| formula | space group | theory | remark | result |
|---|---|---|---|---|
| orthorhombic HfRuSi2 | Pmma | SevenNet-l3i5 (machine-learned potential) | - | cell volume V 126.7 Å³; number of atoms in the cell 8 |
| hexagonal CrFe3 | P-6m2 | PET-OMat-S (machine-learned potential) | - | unit cell volume (4 atoms) 42.33 Å³; volume per atom 10.58 Å³ |
| monoclinic Cs4Te2Se3S | P21/m | r2SCAN+rVV10 | - | conventional cell volume 747.0 Å³; number of formula units Z 2; volume per atom 37.35 Å³ |
| hexagonal Ti2ZrC | P63/mmc | PBEsol | - | unit-cell volume (8 atoms) 121.2 Å³; volume per atom 15.15 Å³ |
| triclinic CdSnAsP | P1 | PET-OMat-S (machine-learned potential) | - | volume of the conventional unit cell 445.2 Å³; number of formula units Z 4 |
| WTi2VO8 | Pmmm | SevenNet-0 (machine-learned potential) | doubtful: it relaxed to a cell whose proportions differ from the given one's by over 8% | volume of the conventional unit cell 133.6 Å³; number of formula units Z 1 |
| monoclinic TlGa3O6 | Cm | HSE06 | - | unit cell volume (20 atoms) 236.0 Å³ |
| orthorhombic Cu2Si5O11 | P2221 | r2SCAN+U+rVV10 | - | unit cell volume (Z = 2) 542.2 Å³ |
| tetragonal NbVPd2 | P4/mmm | optB88-vdW | - | unit cell volume (4 atoms) 61.14 Å³ |
| monoclinic Al4N3As | Cm | PET-OMat-S (machine-learned potential) | - | volume of the conventional unit cell 212.4 Å³; number of atoms in the cell 16 |
| trigonal HfWS2Te2 | P3m1 | BEEF-vdW | - | unit cell volume 150.4 Å³; number of atoms in the cell 6; volume per atom 25.07 Å³ |
| trigonal Ta10Ge7 | P-31m | r2SCAN | - | cell volume (Z = 1) 280.4 Å³ |
| monoclinic Eu2H(BO3) | C2/m | r2SCAN+rVV10 | - | unit cell volume 367.9 Å³; number of formula units Z 4 |
| monoclinic Tl3Sr2PaSe6 | C2/m | r2SCAN+rVV10 | - | conventional cell volume (Z = 2) 742.8 Å³ |
| Zr2Te2IBr | Pmn21 | r2SCAN+rVV10 | - | unit cell volume 740.4 Å³; number of formula units Z 4 |
| tetragonal Pb2MgMoO6 | I4/m | PET-OMat-S (machine-learned potential) | - | volume of the conventional unit cell (Z = 2) 259.6 Å³; volume per atom 12.98 Å³ |